With DFT-PBEsol, we obtain for YAuO2 (space group P63/mmc) (at the lattice parameters of YAgO2) a computed VBM–CBM gap of 2.54 eV.
Calculations on YAlN2 (space group P3m1) ((0001) biaxial strain, ε = -3%) with HSE06@PBE yield a computed VBM–CBM gap of 2.87 eV.